RbCo2TaS4 (Cm)
functional: r²SCAN+rVV10
net magnetisation per formula unit: 0.00 μ_B

Mn2O3(TeO3) (P31m)
functional: PBE
net magnetisation per formula unit: 0.00 μ_B

CsCo20As6 (Cmmm)
functional: r2SCAN
remark: the magnetic order is undecided
net magnetisation per formula unit: 26.40 μ_B

AuTc(PO4)2 (P-1)
functional: r2SCAN
net magnetisation per formula unit: 2.00 μ_B

HfTa16B4C15 (P-3m1)
functional: r2SCAN
net magnetisation per formula unit: 0.00 μ_B

HfSn2O6 (Pnnm)
functional: r2SCAN
net magnetisation per formula unit: 0.00 μ_B

LaAuBi2 (P4/nmm)
functional: rev-vdW-DF2
net magnetisation per formula unit: 0.00 μ_B

Tl2CeP2S7 (P21/c)
functional: r²SCANh
net magnetisation per formula unit: 1.00 μ_B